RbCl8 [C2/m] by r²SCAN+rVV10 → nearest neighbours (Cl–Cl) 2.04 Å, nearest neighbours (Rb–Cl) 3.21 Å
monoclinic ordered Sr₃Sb₀.₅P₁.₅ [No. 11], positive charge carriers (holes) by r²SCAN + spin-orbit coupling (remark: The undoped crystal's own electrons and holes change the coefficient by 10 μV/K or more up to 10¹⁸ per cm³ at 900 K, and the second set's often at heavier doping and lower temperature too. Those values hang on the gap, and on giving electrons and holes the same relaxation time. r2SCAN usually makes a gap too narrow. HSE06 gives these bands a gap of 1.28 eV) → highest power factor over relaxation time (300 K) 14 ×10¹⁰ W/(m K² s), highest power factor over relaxation time (600 K) 22 ×10¹⁰ W/(m K² s), highest power factor over relaxation time (900 K) 24 ×10¹⁰ W/(m K² s)
orthorhombic Ni₄Ge₃Te [No. 25] by r²SCAN → absorption of a small sphere in water (400 to 700 nm) 18 μm²/μm³, absorption of a small sphere in water (700 to 1350 nm) 5.2 μm²/μm³
Sr6Au3Zn [P21/m] by r²SCAN → mean Bader basin volume (Sr) 27.0 Å³, mean Bader basin volume (Au) 49.9 Å³, mean Bader basin volume (Zn) 44.1 Å³
hexagonal Al₂InP₃ [No. 182], -3.6% isotropic strain within the (101̄0) plane by GFN1-xTB (tight binding) (remark: without LO-TO splitting) → highest zone-center phonon 341 cm-1
orthorhombic ordered NbAs₀.₅P₀.₅ [No. 26] by r²SCAN+SOC → volume 17.3 Å³/atom
hexagonal SrFe₅OsO₁₁ [No. 186] by r²SCAN+U → largest atomic moment 3.91 μB, magnetisation 0.70 T
orthorhombic SrSc₂Te₄ [No. 63] by r²SCAN+rVV10 → gap slope with pressure -70.3 meV/GPa, calculated gap slope with log volume 3.47 eV, calculated least direct gap slope with log volume 1.90 eV, hydrostatic bulk modulus 49.3 GPa